## TiPd2SiGe [I4mm]
DFT (PBEsol) results
volume of the unit cell (10 atoms): 155.4 Å³

## MgZn2O3 [P3m1]
PET-MAD-S 1.6 (machine-learned potential) results
volume of the conventional unit cell (12 atoms): 141.7 Å³
volume per atom: 11.81 Å³

## Sc2Te2Se [Cc]
HSE06 hybrid DFT results
unit cell volume: 564.5 Å³
number of formula units Z: 4

## Lu3CuS3Te2 [P-62m]
PET-OMAD-S (machine-learned potential) results
unit cell volume (9 atoms): 314.6 Å³
volume per atom: 34.96 Å³

## InAl2BAs4 [Cm]
MACE-MPA-0 (machine-learned potential) results
cell volume (Z = 2): 362.3 Å³

## Ti13Cr8Al9 [R3m]
DFT (PBE) results
unit cell volume (hexagonal axes): 1408 Å³
number of atoms in the cell: 90
volume per atom: 15.64 Å³

## InVO4 [Cmcm]
BLYP results
cell volume V: 351.6 Å³
number of atoms in the cell: 24
volume per atom: 14.65 Å³

## W2S3Se [P3m1]
PBE+D3(BJ) results
unit-cell volume: 107.9 Å³
number of formula units Z: 1

## calcium dicarbide-III [C2/m]
PET-OMAD-S (machine-learned potential) results
volume of the unit cell (Z = 4): 188.3 Å³

## CaWAs3 [C2/m]
DFT (PBEsol) results
cell volume (Z = 4): 479.1 Å³

## CuFeCoSnGe [Pmma]
r2SCAN meta-GGA results
remark: doubtful
volume of the unit cell: 142.9 Å³
number of formula units Z: 2

## cyclododecasulfur (elemental sulfur)
DFT-LDA results
volume of the unit cell (24 atoms): 551.3 Å³

## K2ThS3 [C2/m]
r2SCAN+rVV10 results
unit cell volume: 685.9 Å³
number of formula units Z: 4

## RbAgIn2Br8 [P-1]
PBEsol+D3(BJ) results
unit-cell volume: 347.4 Å³
number of formula units Z: 1

## Ag2SnSe2S [Cmc2_1]
r2SCAN meta-GGA results
volume of the unit cell: 638.4 Å³
number of formula units Z: 4

## MgAl2F8 [C2/m]
PET-MAD-S 1.6+D3(BJ) (machine-learned potential) results
unit cell volume (Z = 2): 299.0 Å³
volume per atom: 13.59 Å³

## BaSrMn2O6 [P-6m2]
DFT (PBEsol) results
volume of the unit cell: 128.9 Å³
number of formula units Z: 1

## KFeCl3 [C2/m]
r2SCAN+U+rVV10 results
unit cell volume (Z = 4): 536.2 Å³

## HgAs2 [Fmmm]
r2SCAN+rVV10+SOC results
unit-cell volume (Z = 4): 287.8 Å³

## BST 50/50 (BaSrTi2O6) [R3m]
r2SCAN meta-GGA results
cell volume V (hexagonal axes, 30 atoms): 374.7 Å³

## Ni5TlP [P4/mmm]
r2SCAN+rVV10 results
unit cell volume: 86.06 Å³
number of atoms in the cell: 7

## hafnium germanate (HfGeO4) [Cmmm]
PET-OMat-S (machine-learned potential) results
unit cell volume (Z = 2): 135.1 Å³

## NaCa2C6S2 [R3m]
DFT (PBEsol) results
unit cell volume (hexagonal axes, Z = 3): 503.2 Å³

## KScSe2 [R3m]
MACE-MPA-0+D3(BJ) (machine-learned potential) results
unit cell volume (hexagonal axes, Z = 3): 306.9 Å³